Simulation summary

We ran r2SCAN on Sc5MgIn3 (space group P63/mcm) and found that its largest atomic moment is 0.31 μB, its magnetisation is 0.09 T, its size of the spin polarisation at Fermi level is 65 % and its lead of parallel spins over the best other order is 26 meV per magnetic atom.